First-principles data

When MnFeGa2 (Pmmn, #59) is calculated with r2SCAN, the magnetic moment is 0.00 μB/formula unit.
When Cu2CoO3 (Cmc21) is calculated with r2SCAN, the magnetic moment is 0.00 μB per formula unit.
We ran r2SCAN on pyrochlore La2Hf2O7 (Fd-3m) and found that its total magnetic moment per formula unit is 0.00 Bohr magnetons.
When Li2BaCaN2 (P-4m2, #115) is calculated with r2SCAN, the total spin moment is 0.00 μB/formula unit.
When full-Heusler Pd2MnSn is calculated with r2SCAN, the net magnetic moment is 4.38 μB per formula unit.
When Mn3Pt4Cu (P4/mmm, #123) is calculated with r2SCAN (remark: not the ground state; doubtful: it relaxed to a cell whose proportions differ from the given one's by over 8%), the total spin moment is 13.75 μB per formula unit.
We ran r2SCAN+rVV10 on Li2HgSnSe4 (Pmn21, #31) and found that its magnetic moment is 0.00 μB/formula unit.
When MgBeSnO4 (Pnma) is calculated with HSE06, the magnetic moment is 0.00 μB per formula unit.
When InV3O6 (C2/m, #12) is calculated with r2SCAN+rVV10 (remark: the magnetic order is undecided), the magnetic moment is 4.0 μB per formula unit.
When HfTa2TiO8 (Cmmm, #65) is calculated with PBE (remark: another spin order may be lower), the total magnetic moment is 1.41 μB per formula unit.
When V3F14 (I4/m, #87) is calculated with r2SCAN+rVV10, the net magnetic moment is 0.00 μB/formula unit.
We ran r2SCAN on PbTiSiO5 (Fmmm, #69) and found that its magnetic moment is 0.00 μB per formula unit.
When NiAl3 (Cmcm, #63) is calculated with PBE, the total magnetic moment per formula unit is 0.00 μB.
When Sr3VSb3 (C2/m) is calculated with r2SCAN (remark: the magnetic order is undecided), the magnetic moment is 0.00 μB/formula unit.
When V3FeAs2 (P-4m2) is calculated with PBEsol (remark: the magnetic order is undecided), the total spin moment is 0.54 μB/formula unit.
We ran r2SCAN+U on Ca4MnO5 (C2/m, #12) and found that its total spin moment is 0.00 μB per formula unit.